DFT results

DFT (r2SCAN) predicts that ZrRuPtSi2 (I-4m2) has a cell volume V of 155.6 Å³ and a number of formula units Z of 2.
r2SCAN+rVV10 gives K2TiSe3 (C2/c) a cell volume V (24 atoms) of 702.7 Å³ and a volume per atom of 29.28 Å³.
r2SCAN+rVV10 gives SiTeSe (P21/c) a cell volume V of 1579 Å³ and a number of formula units Z of 16.
DFT (r2SCAN) predicts that CuPt-ordered Ga2SbAs (R3m) has a cell volume V (hexagonal axes, 12 atoms) of 309.5 Å³.
DFT (PBEsol) gives LaPdZn2Si (Imm2) a cell volume V of 183.4 Å³, a number of atoms in the cell of 10 and a volume per atom of 18.34 Å³.
HSE06+D3 gives BaAg2S2 (Pnma) a cell volume V of 444.6 Å³ and a number of atoms in the cell of 20.
r2SCAN+U+rVV10 gives FeMoCl6 (P-31c) a cell volume V of 380.6 Å³ and a number of atoms in the cell of 16.
DFT (r2SCAN) predicts that UWO4 (P2/c) has a cell volume V (Z = 2) of 153.7 Å³.
DFT (PBEsol) gives In3Au (Fm-3m) a cell volume V (16 atoms) of 364.4 Å³ and a volume per atom of 22.78 Å³.
DFT (PBEsol) gives NaZnAsO4 (I-4) a cell volume V of 210.6 Å³ and a number of formula units Z of 2.
DFT (r2SCAN) predicts that TaNi4Zn3 (P4/mmm) has a cell volume V (8 atoms) of 97.52 Å³.
DFT (PBEsol) gives NaCd2InSe2S2 (Fmm2) a cell volume V of 869.4 Å³ and a number of formula units Z of 4.